{"formula": "AgBi₂Cl₈", "sg": "No. 2", "xc": "r2SCAN+rVV10", "hole DOS mass mdh [mₑ]": 12, "effective DOS Nv (T = 300 K) [cm⁻³]": 1e+21, "energy offset ΔE to the next same-spin valence band [eV]": 0.37}
{"formula": "HgSeCl", "sg": "No. 2", "xc": "r2SCAN+rVV10", "hole DOS mass mdh [mₑ]": 1.2, "effective DOS Nv (T = 300 K) [cm⁻³]": 3.5e+19, "splitting of the top two valence bands [eV]": 0.88}
{"formula": "HgVO₃", "sg": "No. 2", "xc": "r2SCAN+rVV10", "hole DOS mass mdh [mₑ]": 3.0, "effective DOS Nv (T = 300 K) [cm⁻³]": 1.3e+20, "splitting of the top two valence bands [eV]": 0.88}
{"formula": "C₇H₄N₃OTl", "sg": "No. 2", "xc": "r2SCAN+rVV10", "hole DOS mass mdh [mₑ]": 7.3, "effective DOS Nv (T = 300 K) [cm⁻³]": 4.9e+20, "splitting of the top two valence bands [eV]": 0.23}